Compound; Symmetry; Method; Remark; K/G; Longitudinal sound velocity vL [km s⁻¹]; Shear sound velocity [km s⁻¹]; Mean sound velocity vm [km s⁻¹]; Debye temperature θD [K]; κ_min [W m⁻¹ K⁻¹]
La₉In₃C₂; P-3m1; r²SCAN; metallic, and in good metals electrons carry most of the heat; 1.42; 3.67; 2.21; 2.44; 234; 0.47